Calculations on tetragonal PWO with DFT-PBEsol yield a cell volume V of 355.6 Å³, a number of formula units Z of 4 and a volume per atom of 14.82 Å³.
Calculations on Ba4Sr2AlGaO2 (#139) with DFT (LDA) yield a cell volume V of 569.6 Å³, a number of formula units Z of 2 and a volume per atom of 28.48 Å³.
With DFT-r2SCAN, we obtain for PdGaSb (#216) a cell volume V of 245.2 Å³ and a number of formula units Z of 4.
Calculations on CsInSe (#12) with DFT-PBEsol yield a cell volume V of 474.0 Å³, a number of formula units Z of 4 and a volume per atom of 39.50 Å³.
With MACE-MPA-0 (machine-learned potential), we obtain for In4GaAs3Sb2 (#44) a cell volume V (20 atoms) of 494.4 Å³.
With DFT-r2SCAN, we obtain for CaPd2Ga2 (I4/mmm) a cell volume V (Z = 2) of 186.8 Å³.
With PET-OMat-S (machine-learned potential), we obtain for alpha-zinc phosphide a cell volume V of 753.5 Å³, a number of formula units Z of 8 and a volume per atom of 18.84 Å³.
With rev-vdW-DF2, we obtain for KH2SeI (Pmma) a cell volume V of 307.4 Å³, a number of atoms in the cell of 10 and a volume per atom of 30.74 Å³.
With WC, we obtain for CuAu-ordered InGaSb2 (P-4m2) a cell volume V (4 atoms) of 128.4 Å³ and a volume per atom of 32.11 Å³.
Calculations on W3MoS8 (#44) with SevenNet-0+D3(BJ) (machine-learned potential) yield a cell volume V of 414.5 Å³ and a number of formula units Z of 2.
Calculations on Au3Ag3Sb2 (#25) with DFT-PBEsol yield a cell volume V (Z = 1) of 153.6 Å³ and a volume per atom of 19.20 Å³.
Calculations on Al4AsP3 (#215) with GFN1-xTB (tight binding) yield a cell volume V of 171.4 Å³, a number of formula units Z of 1 and a volume per atom of 21.43 Å³.
With DFT-HSE06, we obtain for Mg7ScRh2Ag6 (#107) a cell volume V (Z = 2) of 565.6 Å³.
Calculations on quartz (silicon dioxide) (#152) with DFT-r2SCAN yield a cell volume V of 113.8 Å³ and a number of atoms in the cell of 9.
Calculations on Zn3Al2SnO8 (Cm) with DFT-PBEsol yield a cell volume V of 300.3 Å³ and a number of formula units Z of 2.
Calculations on Sc4Sb3Se (#25) with DFT-PBEsol yield a cell volume V of 191.1 Å³, a number of atoms in the cell of 8 and a volume per atom of 23.89 Å³.